| formula | space group | method | result |
|---|---|---|---|
| MgHfF6 | #148 | r²SCAN | unit cell volume (hexagonal axes) 358.3 Å³; number of atoms in the cell 24; volume per atom 14.93 Å³ |
| NiCu3Al | #107 | SG4 | unit cell volume (10 atoms) 117.1 Å³; volume per atom 11.71 Å³ |
| Cu4Cd2Si2Te7Se | #1 | GGA-PBEsol | unit cell volume 429.3 Å³; number of atoms in the cell 16 |
| CaPbSn2O6 | P4/mmm | GGA-PBEsol | unit cell volume (10 atoms) 132.7 Å³ |